DFT results

AgGeS2 [Pmn21, orthorhombic] / r2SCAN meta-GGA / spectral position of the reflectivity minimum: 430 nm / reflectance at the dip minimum: 24 %
Ba3TiMo2O9 [C2, monoclinic] / r2SCAN+U / elastic constant C11: 309 GPa / elastic constant C12: 101 GPa / elastic constant C13: 107 GPa / elastic constant C22: 293 GPa / elastic constant C23: 104 GPa / elastic constant C33: 301 GPa
K2Na3InCl6 [C2/m, monoclinic] / r2SCAN+rVV10 / Na–Cl nearest-neighbor distance: 2.80 Å / K–Cl nearest-neighbor distance: 3.08 Å / In–Cl nearest-neighbor distance: 3.11 Å
Zr6PdSe2 [P-62m, hexagonal] / HSE06 hybrid DFT (remark: doubtful: it includes the strain energy of another functional's geometry) / formation enthalpy: -0.84 eV/atom
spinel AgIn5S8, V_S defect, Wyck. 16e, frac. coords [0.87, 0.87, 0.87] / DD-RSH-CAM (remark: further charges may be stable) / (2+/+) defect level above the top of the valence band: 1.24 eV / (2+/+) defect level below the bottom of the conduction band: 0.05 eV / (+/0) defect level above the top of the valence band: 1.27 eV / (+/0) defect level below the bottom of the conduction band: 0.01 eV
Y8NiAu2 [C2/m, monoclinic] / r2SCAN meta-GGA / orbital-resolved DOS at E_F for Y 4d (eV⁻¹ per Y atom): 0.76 / orbital-resolved DOS at E_F for Ni 3d (eV⁻¹ per Ni atom): 0.38 / orbital-resolved DOS at E_F for Au 5d (eV⁻¹ per Au atom): 0.075
BiNbO4 [Pnna, orthorhombic] / an optimally tuned hybrid (PBE-based, with a spin-orbit correction) / theoretical E_g^dir − E_g (optimally tuned hybrid): 0.10 eV
ScZrPd2 [P4/mmm, tetragonal] / r2SCAN meta-GGA / cell volume per atom: 18.2 A^3/atom
La3NiPt2In3 [P-62m, hexagonal] / PBEsol with spin–orbit coupling / a-axis resistivity at 300 K: 100 uOhm cm / ρ_c(300 K): 49 uOhm cm
Sr3Mg2Cu2Sb4 [P-3m1, trigonal], free holes / r2SCAN with spin–orbit coupling (remark: The undoped crystal's own electrons and holes change the coefficient by 10 μV/K or more up to 10¹⁸ per cm³ at 600 K and up to 10¹⁹ at 900 K, and the second set's often at heavier doping and lower temperature too. Those values hang on the gap, and on giving electrons and holes the same relaxation time. r2SCAN usually makes a gap too narrow. HSE06 gives these bands a gap of 0.60 eV) / S at carrier concentration 1e+18 cm⁻³ and T = 900 K: 76 μV/K / S at carrier concentration 1e+19 cm⁻³ and T = 900 K: 159 μV/K / S at carrier concentration 1e+20 cm⁻³ and T = 900 K: 126 μV/K
TaZr3CN3 [Pmm2] / DFT (PBEsol) (remark: without LO-TO splitting) / top zone-centre optical mode: 639 cm^-1
h-W2N3 / r2SCAN meta-GGA / cell volume per atom: 11.2 A^3/atom
ordered Cs0.5K1.5AgSb [Pm, monoclinic] / r2SCAN+rVV10 / E_hull: 15 meV atom⁻¹ / atomization energy per atom: 2.41 eV/atom / theoretical density: 4.16 g cm⁻³ / spin-orbit-corrected formation energy per atom: -0.473 eV/atom
Mg3MnFe4Mo4O16 [Cm, monoclinic] / r2SCAN+U, by a search for non-collinear orders / total magnetic moment allowing for noncollinear order: 6.91 μB per formula unit
Pt2CuIn [P4/mmm, tetragonal] / r2SCAN meta-GGA / percent change in lattice parameter a per 1% change in volume: 0.34 / % change in c per 1% change in cell volume: 0.33
Y3RuAl3Ge2 [P-62m, hexagonal] / r2SCAN meta-GGA / elastic constant C11: 164 GPa / elastic constant C12: 40.0 GPa / elastic constant C13: 69.8 GPa / elastic constant C33: 199 GPa / elastic constant C44: 95.1 GPa